hybrid DFT (HSE06) run on TiHf2O6 (C2/c) finished: calculated least direct gap = 4.87 eV
hybrid DFT (HSE06) run on V3LaO9 (P21/m), O 1s XPS peak finished: binding energy from the valence band top = 526.61 eV
DFT (r2SCAN) run on VS (Cmcm) finished: Curie Weiss temperature = -851 K
DFT (r2SCAN) run on InNaCs2I4 (P2/m) finished: density = 3.948 g/cm³, mean distance to the nearest neighbour = 3.507 Å, lattice constant a = 8.882 Å, lattice constant b = 5.086 Å, lattice constant c = 8.966 Å, β of the conventional cell = 108.8 °
DFT-PBEsol run on Ag4Pd2Y (I4/mmm) finished: formation energy = -0.24 eV per atom
DFT (r2SCAN) run on Rh5VTi6 (Cmmm) finished: field gradient Vzz (V) = 0.11 ×10²¹ V/m², field gradient's asymmetry (V) = 0.80, quadrupole coupling size (V) = 0.137 MHz, highest NQR line (V) = 0.027 MHz
hybrid DFT (HSE06) run on BiSr2H2 (I4/mmm) finished: density of states within about 0.2 eV of the Fermi level = 0.132 states/eV per atom, elastic constant C11 = 39.59 GPa, elastic constant C12 = 46.38 GPa, elastic constant C13 = 21.05 GPa, elastic constant C33 = 62.00 GPa, elastic constant C44 = 25.70 GPa
DFT (r2SCAN) run on Sc8As3Se4 (C2/m) finished: shear modulus = 54 GPa, Young's modulus = 132 GPa
hybrid DFT (HSE06) run on ZnS (P3m1), -2.4% isotropic strain within the (11-20) plane finished: calculated band gap = 3.43 eV [experiment: unstrained ZnS (phase not stated): band gap = 3.54 eV (bulk)]
r2SCAN+rVV10 run on P21/c MoO2(010)/C2/m Ga2O3(100) stack finished: shortest distance across = 2.45 Å, interface dipole = -0.24 eV
DFT (r2SCAN) run on PdLa2Si3 (Fmmm) finished: mean interband ε2 from 800 to 2500 nm = 20
r2SCAN + SOC run on CdIn2SnAs4 (I-42m), electrons (remark: The undoped crystal's own electrons and holes change the coefficient by 10 μV/K or more up to 10¹⁸ per cm³ at 600 K and up to 10¹⁸ at 900 K, and the second set's often at heavier doping and lower temperature too. Those values hang on the gap, and on giving electrons and holes the same relaxation time. r2SCAN usually makes a gap too narrow. HSE06 gives these bands a gap of 0.30 eV) finished: Seebeck coefficient at 300 K (doping 1e+18 per cm³) = -62 μV/K, Seebeck coefficient at 300 K (doping 1e+19 per cm³) = -34 μV/K